DFT results

With mBEEF, we obtain for BaSrMnSbO<sub>6</sub> (space group F-43m) a unit-cell volume (Z = 4) of 517.1 Å³ and a volume per atom of 12.93 Å³.